CaCu2Zn3 [P6/mmm, #191]
functional: r2SCAN
electronic DOS at the Fermi energy: 0.39 per eV per atom

Ag2PO4 [P21/m, #11]
functional: r2SCAN
electronic DOS at the Fermi energy: 0.25 per eV per atom

CuInSn4 [C2/c, #15]
functional: r2SCAN
electronic DOS at the Fermi energy: 0.41 per eV per atom

Hf2Zr3In3 [Immm]
functional: r2SCAN
electronic DOS at the Fermi energy: 0.70 per eV per atom

Mg6PdZn [I4/mmm, #139]
functional: r2SCAN
electronic DOS at the Fermi energy: 0.31 per eV per atom

IrVO5 [C2/c, #15]
functional: r2SCAN
electronic DOS at the Fermi energy: 0.11 per eV per atom

Tl6PuO12 [R-3]
functional: r2SCAN
electronic DOS at the Fermi energy: 0.085 per eV per atom

Ti2CAs [R3m]
functional: r2SCAN
electronic DOS at the Fermi energy: 0.65 per eV per atom

LaMgIn4O8 [R3m, #160]
functional: r2SCAN
electronic DOS at the Fermi energy: 0.11 per eV per atom

ScTiCu4Zn2 [P4/mmm, #123]
functional: r2SCAN
electronic DOS at the Fermi energy: 0.49 per eV per atom

Ni3Cu [Cmmm, #65]
functional: r2SCAN
electronic DOS at the Fermi energy: 0.98 per eV per atom

LaMn2Al9 [P6/mmm, #191]
functional: r2SCAN
electronic DOS at the Fermi energy: 0.33 per eV per atom

La4Pd2Ga5 [P2/m, #10]
functional: r2SCAN
electronic DOS at the Fermi energy: 0.67 per eV per atom

Au2CuGa [Amm2]
functional: r2SCAN
electronic DOS at the Fermi energy: 0.26 per eV per atom

Nb3S4 [C2/m, #12]
functional: r2SCAN
electronic DOS at the Fermi energy: 0.16 per eV per atom

CaCuIn3 [I4mm, #107]
functional: r2SCAN
electronic DOS at the Fermi energy: 0.39 per eV per atom

Np2O4F [C2/m]
functional: r2SCAN+U
electronic DOS at the Fermi energy: 0.14 per eV per atom

Sc3Cu4Zn2 [C2/m, #12]
functional: r2SCAN
electronic DOS at the Fermi energy: 0.63 per eV per atom

LaMg14Al [Amm2, #38]
functional: r2SCAN
electronic DOS at the Fermi energy: 0.40 per eV per atom

CaAgBi2 [P4/nmm, #129]
functional: r2SCAN+rVV10
electronic DOS at the Fermi energy: 0.44 per eV per atom

YCo2SiP [I4mm]
functional: r2SCAN
electronic DOS at the Fermi energy: 0.41 per eV per atom

Ru2Si [Pnma, #62]
functional: r2SCAN
electronic DOS at the Fermi energy: 0.73 per eV per atom

Sr2Pt3AuBi4 [P-4m2, #115]
functional: r2SCAN+rVV10
electronic DOS at the Fermi energy: 0.37 per eV per atom

Ca3MgAg4 [P4/mmm, #123]
functional: r2SCAN
electronic DOS at the Fermi energy: 0.51 per eV per atom